DFT results

r2SCAN predicts that tetragonal TiAl₁₂ [I4/m, #87] has an E_f of -0.11 eV atom⁻¹.
r²SCAN+rVV10 predicts that tetragonal NiBi₄ [P4/nbm, #125] has an E_f of 0.10 eV atom⁻¹.